We ran r2SCAN on orthorhombic Al₂SrSiO₃N₂ (P2₁2₁2₁) (remark: signs depend on the cell's orientation) and found that its electronic term of the EO tensor element r52 is 0.29 pm/V, its electronic term of the EO tensor element r41 is 0.29 pm/V and its electronic term of the EO tensor element r63 is 0.28 pm/V.

When hexagonal barium hexagallate (BaGa₁₂O₁₉) (P6₃mc) is calculated with r2SCAN (remark: signs depend on the cell's orientation), the electronic term of the EO tensor element r33 is 0.06 pm/V, the electronic term of the EO tensor element r13 is -0.01 pm/V and the electronic term of the EO tensor element r51 is -0.01 pm/V.

When InPSe3S (P1) is calculated with r2SCAN and r2SCAN+rVV10 (remark: signs depend on the cell's orientation), the electronic term of the EO tensor element r52 is 3.89 pm/V, the electronic term of the EO tensor element r41 is 3.95 pm/V, the electronic term of the EO tensor element r51 is -3.87 pm/V, the electronic term of the EO tensor element r63 is 4.12 pm/V, the electronic term of the EO tensor element r13 is -4.06 pm/V and the electronic term of the EO tensor element r23 is 3.70 pm/V.

When monoclinic Al₇BN₈ (Cm) is calculated with r2SCAN (remark: signs depend on the cell's orientation), the electronic term of the EO tensor element r11 is -0.67 pm/V, the electronic term of the EO tensor element r62 is 0.05 pm/V, the electronic term of the EO tensor element r21 is 0.05 pm/V, the electronic term of the EO tensor element r42 is 0.02 pm/V, the electronic term of the EO tensor element r53 is 0.00 pm/V and the electronic term of the EO tensor element r31 is 0.00 pm/V.

We ran r2SCAN on Zn(N3)2 (C2) (remark: signs depend on the cell's orientation) and found that its electronic term of the EO tensor element r22 is -0.75 pm/V, its electronic term of the EO tensor element r43 is -0.04 pm/V, its electronic term of the EO tensor element r52 is 0.03 pm/V, its electronic term of the EO tensor element r12 is 0.87 pm/V, its electronic term of the EO tensor element r63 is 0.02 pm/V and its electronic term of the EO tensor element r41 is 0.03 pm/V.

We ran r2SCAN on tetragonal WZn₃N₄ (I4̄2m) (remark: signs depend on the cell's orientation) and found that its electronic term of the EO tensor element r41 is 2.13 pm/V and its electronic term of the EO tensor element r63 is 2.15 pm/V.

When Sr3Ga3Ge2TaO14 (P321) is calculated with r2SCAN (remark: signs depend on the cell's orientation), the electronic term of the EO tensor element r11 is 0.39 pm/V and the electronic term of the EO tensor element r41 is 0.00 pm/V.

We ran r2SCAN on tetragonal WZn₂MgN₄ (I4̄2m) (remark: signs depend on the cell's orientation) and found that its electronic term of the EO tensor element r63 is 1.99 pm/V and its electronic term of the EO tensor element r41 is 1.75 pm/V.

We ran r2SCAN on quartz-type BPO4 (P3121) (remark: signs depend on the cell's orientation) and found that its electronic term of the EO tensor element r11 is -0.40 pm/V and its electronic term of the EO tensor element r41 is 0.00 pm/V.

When Ag2InAsS4 (P1) is calculated with r2SCAN (remark: signs depend on the cell's orientation), the electronic term of the EO tensor element r11 is 5.98 pm/V, the electronic term of the EO tensor element r32 is 4.61 pm/V, the electronic term of the EO tensor element r43 is 4.68 pm/V, the electronic term of the EO tensor element r31 is 2.07 pm/V, the electronic term of the EO tensor element r12 is 1.62 pm/V and the electronic term of the EO tensor element r53 is 2.49 pm/V.

When cubic Sn₂K₂O₃ is calculated with r2SCAN (remark: signs depend on the cell's orientation), the electronic term of the EO tensor element r41 is 0.29 pm/V.

We ran r2SCAN on monoclinic CsTi₃O₁₉P₅ (Cm) (remark: signs depend on the cell's orientation) and found that its electronic term of the EO tensor element r11 is -1.71 pm/V, its electronic term of the EO tensor element r21 is 1.13 pm/V, its electronic term of the EO tensor element r42 is -0.34 pm/V, its electronic term of the EO tensor element r62 is 1.15 pm/V, its electronic term of the EO tensor element r23 is -0.33 pm/V and its electronic term of the EO tensor element r51 is -0.36 pm/V.

When YAlSe3 (Pm) is calculated with r2SCAN and r2SCAN+rVV10 (remark: signs depend on the cell's orientation), the electronic term of the EO tensor element r11 is -0.15 pm/V, the electronic term of the EO tensor element r31 is 0.32 pm/V, the electronic term of the EO tensor element r21 is -0.02 pm/V, the electronic term of the EO tensor element r13 is 0.52 pm/V, the electronic term of the EO tensor element r51 is 0.46 pm/V and the electronic term of the EO tensor element r33 is -0.90 pm/V.

When Cu2ZnSiSe3S (Cm) is calculated with r2SCAN (remark: signs depend on the cell's orientation), the electronic term of the EO tensor element r42 is -1.33 pm/V, the electronic term of the EO tensor element r23 is -1.39 pm/V, the electronic term of the EO tensor element r51 is 0.84 pm/V, the electronic term of the EO tensor element r13 is 0.91 pm/V, the electronic term of the EO tensor element r33 is -0.48 pm/V and the electronic term of the EO tensor element r11 is -0.41 pm/V.

We ran r2SCAN and r2SCAN+rVV10 on SrSe3 (P-421m) (remark: signs depend on the cell's orientation) and found that its electronic term of the EO tensor element r63 is 0.51 pm/V and its electronic term of the EO tensor element r41 is 0.52 pm/V.

When hexagonal Ga₂AuCuO₄ (P6̄m2) is calculated with r2SCAN (remark: signs depend on the cell's orientation), the electronic term of the EO tensor element r22 is -0.10 pm/V.